- MoB (001) [I41/amd]/Ni3Sn4 (001) [C2/m]: r2SCAN+rVV10 work of separation 2.73 J/m², shortest distance across 2.00 Å, contact potential 0.29 eV
- I4/mcm CuAl2(110) on P212121 BaGeO3(001): r2SCAN+rVV10 (remark: this method failed a lab check: work of separation) work of separation 0.866 J/m²
- PtCoO2 (0001) [R-3m]/BN (0001) [P63/mmc]: r2SCAN+rVV10 (remark: this method failed a lab check: work of separation) work of separation 1.26 J/m²
- BaZrN2 (001) [P4/nmm]/Na2PtO2 (001) [Immm], fit 2: r2SCAN+rVV10 work of separation 0.738 J/m², shortest distance across 2.44 Å, interface dipole -0.00951 eV